Computed values

Task: estimate the DD-RSH-CAM result for a chlorine atom occupying an oxygen lattice site (Cl_O) in tilasite (CaMg(AsO₄)F) (Wyckoff position 8f (0.18, 0.44, 0.92)).
Answer: (-/+) level relative to the valence band maximum 5.94 eV and (-/+) level's depth below the conduction band minimum 2.90 eV

Task: estimate the r2SCAN with HSE06 band edges result for a hydrogen interstitial (Hᵢ) in AgCu₂PS₄ [Pmn2₁].
Answer: (-/+) level relative to the valence band maximum 1.00 eV and (-/+) level's depth below the conduction band minimum 1.42 eV